Computed values

r²SCAN with HSE06 band edges run on zircon-type LuVO4 (space group I41/amd), V vacancy, in the growth that favours it most (remark: further charges may be stable) finished: charge-state -3 formation energy (E_F at the VB maximum) = 16.94 eV, charge-state -4 formation energy (E_F at the VB maximum) = 20.91 eV, charge-state -5 formation energy (E_F at the VB maximum) = 24.91 eV
r²SCAN with HSE06 band edges run on potassium copper zirconium selenide (KCuZrSe3) (space group Cmcm), point defect v_Se, 8f site at (0, 0.38, 0.55), most favorable growth conditions for the defect (remark: further charges may be stable) finished: charge-state +2 formation energy (E_F at the VB maximum) = 0.32 eV
r²SCAN with HSE06 band edges run on Cu2HfTe2Se (space group C2/m), N on Se's site, in the growth that favours it most finished: charge-state 0 formation energy (E_F at the VB maximum) = 1.80 eV, charge-state -1 formation energy (E_F at the VB maximum) = 1.82 eV
r²SCAN with HSE06 band edges run on ordered GaAs0.75P0.25 (space group P-43m), point defect P_i, Δμ at the growth limit of lowest defect ΔH_f finished: charge-state +2 formation energy (E_F at the VB maximum) = 3.38 eV, charge-state +1 formation energy (E_F at the VB maximum) = 2.88 eV, charge-state 0 formation energy (E_F at the VB maximum) = 3.44 eV, charge-state -1 formation energy (E_F at the VB maximum) = 4.28 eV
r²SCAN+rVV10 with HSE06 band edges run on ordered Mg0.5Cd0.5Te (space group Cm), point defect N_Te, Wyckoff 2a (0.81, 0, 0.93), at the chemical potential limit that most favors the defect (remark: further charges may be stable) finished: charge-state +1 formation energy (E_F at the VB maximum) = 2.90 eV, charge-state 0 formation energy (E_F at the VB maximum) = 2.82 eV, charge-state -1 formation energy (E_F at the VB maximum) = 3.02 eV
r²SCAN+rVV10 with HSE06 band edges run on CdInPSe (space group R3m), Mg on In's site, in the growth that favours it most finished: charge-state 0 formation energy (E_F at the VB maximum) = 1.61 eV, charge-state -1 formation energy (E_F at the VB maximum) = 1.66 eV
r²SCAN with HSE06 band edges run on strontium gallium aluminum sulfide (SrGaAlS4) (space group P4/nbm), point defect v_Al, Δμ at the growth limit of lowest defect ΔH_f (remark: further charges may be stable) finished: charge-state -3 formation energy (E_F at the VB maximum) = 9.01 eV
r²SCAN with HSE06 band edges run on bismuth ruthenium selenide (BiRuSe) (space group P21/c), point defect v_Bi, Δμ at the growth limit of lowest defect ΔH_f finished: charge-state 0 formation energy (E_F at the VB maximum) = 2.60 eV, charge-state -1 formation energy (E_F at the VB maximum) = 3.24 eV